DFT results

Q: What does DFT-r2SCAN give for RaNiH4 [Cmcm]?
A: The interband transition threshold is 0.42 eV, the solar absorptance at zero transmittance is 74 %, the luminous transmittance T_lum for a 10 nm thin film is 53 %, the width of the photon-energy range with hyperbolic dispersion is 0.00 eV and the average interband dielectric loss factor ε″ over the 800–2500 nm band is 2.6.

Task: estimate the r2SCAN+rVV10 result for InLaCa2Te4 [P2/m].
Answer: interband transition threshold 1.64 eV, solar absorptance at zero transmittance 70 %, luminous transmittance T_lum for a 10 nm thin film 61 %, width of the photon-energy range with hyperbolic dispersion 0.00 eV and average interband dielectric loss factor ε″ over the 800–2500 nm band 0.26

Task: estimate the r2SCAN+rVV10 result for Si2Te [Cmcm].
Answer: interband transition threshold 1.02 eV, solar absorptance at zero transmittance 68 %, luminous transmittance T_lum for a 10 nm thin film 54 %, width of the photon-energy range with hyperbolic dispersion 0.15 eV and average interband dielectric loss factor ε″ over the 800–2500 nm band 1.0